According to r2SCAN+rVV10, non-crystalline Si77N23 (density 2.402 g/cm³) (remark: a learned potential made the glass) has a minimum thermal conductivity at 300 K (Cahill-Pohl model) of 1.2 W/(m K), a high-T Cahill-Watson-Pohl minimum thermal conductivity of 1.5 W/(m K), a speed of sound (longitudinal) of 8.07 km/s and a transverse sound velocity vt of 4.75 km/s.

At the r2SCAN+rVV10 level, non-crystalline Si91C9 (density 2.411 g/cm³) (remark: a learned potential made the glass) shows a minimum thermal conductivity at 300 K (Cahill-Pohl model) of 1.1 W/(m K), a high-T Cahill-Watson-Pohl minimum thermal conductivity of 1.4 W/(m K), a speed of sound (longitudinal) of 7.95 km/s and a transverse sound velocity vt of 4.64 km/s.

According to r2SCAN+rVV10, non-crystalline Si7Sb32Te61 (remark: a learned potential made the glass; its conductivities tend to be high) has a minimum thermal conductivity at 300 K (Cahill-Pohl model) of 0.24 W/(m K), a high-T Cahill-Watson-Pohl minimum thermal conductivity of 0.24 W/(m K), a speed of sound (longitudinal) of 2.25 km/s and a transverse sound velocity vt of 1.22 km/s.

At the r2SCAN+rVV10 level, non-crystalline 72.8HfO2·15.6Y2O3·11.6SiO2 (remark: a learned potential made the glass) shows a minimum thermal conductivity at 300 K (Cahill-Pohl model) of 0.92 W/(m K), a high-T Cahill-Watson-Pohl minimum thermal conductivity of 1.0 W/(m K), a speed of sound (longitudinal) of 4.93 km/s and a transverse sound velocity vt of 2.55 km/s.

According to r2SCAN+rVV10, non-crystalline Si56N15H29 (density 2.368 g/cm³) (remark: a learned potential made the glass) has a minimum thermal conductivity at 300 K (Cahill-Pohl model) of 1.3 W/(m K), a high-T Cahill-Watson-Pohl minimum thermal conductivity of 1.6 W/(m K), a speed of sound (longitudinal) of 7.56 km/s and a transverse sound velocity vt of 4.16 km/s.

At the r2SCAN+rVV10 level, non-crystalline 50.8Ta2O5·41.3ZrO2·7.9Al2O3 (remark: a learned potential made the glass) shows a minimum thermal conductivity at 300 K (Cahill-Pohl model) of 0.85 W/(m K), a high-T Cahill-Watson-Pohl minimum thermal conductivity of 0.93 W/(m K), a speed of sound (longitudinal) of 4.49 km/s and a transverse sound velocity vt of 2.43 km/s.

According to r2SCAN+rVV10, non-crystalline 77.3ZrO2·12.3Ta2O5·10.4La2O3 (remark: a learned potential made the glass) has a minimum thermal conductivity at 300 K (Cahill-Pohl model) of 0.94 W/(m K), a high-T Cahill-Watson-Pohl minimum thermal conductivity of 1.1 W/(m K), a speed of sound (longitudinal) of 5.20 km/s and a transverse sound velocity vt of 2.70 km/s.

At the r2SCAN+rVV10 level, non-crystalline 66.3ZrO2·14.3La2O3·19.4HfO2 (remark: a learned potential made the glass) shows a minimum thermal conductivity at 300 K (Cahill-Pohl model) of 0.90 W/(m K), a high-T Cahill-Watson-Pohl minimum thermal conductivity of 1.0 W/(m K), a speed of sound (longitudinal) of 5.11 km/s and a transverse sound velocity vt of 2.59 km/s.